compound & symmetry & system & theory & remark & result \\
\hline
orthorhombic LiSb$_{3}$O$_{4}$Cl$_{2}$ & Amm2 & +3% biaxial strain in the (100) plane, other dimensions held & DFT-r2SCAN & without LO-TO splitting & highest optical phonon frequency at Γ 567 cm⁻¹ \\
Cr2ZrO8 & P-3m1 & electrons & r2SCAN with spin–orbit coupling & - & maximum S²σ/τ at room temperature 13 ×10¹⁰ W/(m K² s); maximum S²σ/τ at 600 K 34 ×10¹⁰ W/(m K² s); maximum S²σ/τ at 900 K 49 ×10¹⁰ W/(m K² s) \\